Calculated properties

r2SCAN+rVV10 predicts that Na1 Sb1 Se2 (C2/c, #15) has an E_f of -0.8 eV per atom. DFT (r2SCAN) predicts that B2 Fe5 Si1 (I4/mcm, #140) has an E_f of -0.3 eV per atom. SevenNet-0 (machine-learned potential) gives F6 Ge1 Sr1 (R-3, #148) an E_f of -3.0 eV per atom. DFT-PBEsol predicts that Pb1 S1 Se1 Zn1 (P3m1, #156) has an E_f of -0.6 eV per atom. DFT (r2SCAN) gives Co1 O6 Pb1 Ru1 (P312, #149) an E_f of -1.1 eV per atom. LAK gives Ti3AlC (Pm-3m) an E_f of -0.6 eV per atom. DFT (r2SCAN) predicts that Ti2IrPdCu2In2 (P-4m2) has an E_f of -0.4 eV per atom. r2SCAN+rVV10 predicts that anti-CdCl2-type Y2C has an E_f of -0.4 eV per atom. DFT (r2SCAN) gives Ba2 Ge2 Sr1 (P2_1/c, #14) an E_f of -0.6 eV per atom. DFT (r2SCAN) predicts that Fe3 Ir1 P8 (P2/m, #10) has an E_f of -0.5 eV per atom. r2SCAN+rVV10 gives C13H12N4O2 (P-1) an E_f of -0.1 eV per atom. DFT-PBEsol predicts that RhNi3 (Pmmn) has an E_f of 0.0 eV per atom. RPA@r2SCAN gives O1 Pb1 (P6_3mc, #186) an E_f of -1.0 eV per atom. Experiment gives O1 Pb1 (phase not stated) a formation enthalpy of -217.32 kJ/mol (298.15 K). DFT-PBEsol gives Bi2 Ca1 In2 Sn1 (Pmc2_1, #26) an E_f of -0.2 eV per atom. PET-MAD-S 1.6 (machine-learned potential) predicts that Y2TeS (R3m) has an E_f of -1.9 eV per atom. DFT (r2SCAN) gives MgC2O4 (P21/c) an E_f of -1.8 eV per atom. When MgC2O4 (phase not stated) is measured, the formation enthalpy is -1269 kJ/mol (298 K). hybrid DFT (HSE06) gives Al1 Pt1 Tc1 Ti1 (F-43m, #216) (remark: doubtful: it includes the strain energy of another functional's geometry) an E_f of -1.1 eV per atom. DFT (r2SCAN) predicts that Hg1 Ho1 (Pm-3m, #221) has an E_f of -0.6 eV per atom. DFT (r2SCAN) gives Al2 Cu5 Mn1 (P4/mmm, #123) an E_f of -0.2 eV per atom. DFT (r2SCAN) predicts that In5 Pt3 Y2 (Cmc2_1, #36) has an E_f of -0.9 eV per atom. HSE06+D3 predicts that Ga4 Se7 Sn1 (Pc, #7) (remark: D3 may have made this false) has an E_f of -0.7 eV per atom. DFT (r2SCAN) gives Al2 Mg1 O4 (P2_1/m, #11) an E_f of -3.2 eV per atom. Experimentally, Al2 Mg1 O4 (spinel, Fd-3m) has a formation enthalpy of -2307.8 kJ/mol. BEEF-vdW gives C14 TiCr2 (P63/mmc) an E_f of -0.1 eV per atom. DFT (r2SCAN) predicts that Co2UN2 (P-3m1) has an E_f of -0.5 eV per atom. DFT (r2SCAN) gives Hf1 Sn1 Zn2 (P4/mmm, #123) an E_f of -0.2 eV per atom. r2SCAN+U predicts that Cu2 O6 Os1 Zn1 (C2/c, #15) has an E_f of -1.1 eV per atom. DFT (r2SCAN) gives Sr2Mg4Au3Zn (P-4m2) an E_f of -0.5 eV per atom. DFT (r2SCAN) predicts that PdGeIrO6 (P-31c) has an E_f of -1.0 eV per atom. DFT (r2SCAN) predicts that Mn1 O2 S2 Sr2 Zn1 (P3m1, #156) has an E_f of -2.1 eV per atom. r2SCAN+rVV10 gives C6H21BN3P (Cc, #9) an E_f of -0.2 eV per atom. r2SCAN+U predicts that Ca3 Fe3 O14 Sb1 Si2 (P321, #150) has an E_f of -2.6 eV per atom. r2SCAN+rVV10 predicts that C24H24MnN6O8S2 (P-1, #2) has an E_f of -0.3 eV per atom.